Calculated properties

We ran PET-OMAD-S (machine-learned potential) on Mg2ScPb (P4/mmm) (on the lattice of Mg2ScSn) and found that its lowest zone-centre optic mode frequency (negative when imaginary) is 126.1 1/cm.

When Ti2TaGe3 (#47) is calculated with DFT-PBEsol, the lowest zone-centre optic mode frequency (negative when imaginary) is -100.9 1/cm.

We ran HSE06+D3 on SnF3 (#12) and found that its lowest zone-centre optic mode frequency (negative when imaginary) is 53.45 1/cm.

We ran DFT-r2SCAN on Cs2CaCd2S4 (#12) (on the lattice of Cs2CaCd2Se4) and found that its lowest zone-centre optic mode frequency (negative when imaginary) is 27.82 1/cm, its one-third of the trace of the high-frequency dielectric tensor is 4.039 and its directionally averaged long-wavelength refractive index is 2.010.

We ran DFT-PBEsol on Re3SnGe2 (#191) and found that its lowest zone-centre optic mode frequency (negative when imaginary) is -91.01 1/cm.

We ran PET-OMAD-S (machine-learned potential) on Cd4SnSe3Te2 (#160) and found that its lowest zone-centre optic mode frequency (negative when imaginary) is 33.56 1/cm.

When CdHg2ZnS4 (#160) is calculated with DFT-PBEsol, the lowest zone-centre optic mode frequency (negative when imaginary) is 22.22 1/cm.

We ran DFT (LDA) on TiAl (#123) (on the lattice of MnAl) and found that its lowest zone-centre optic mode frequency (negative when imaginary) is 450.6 1/cm.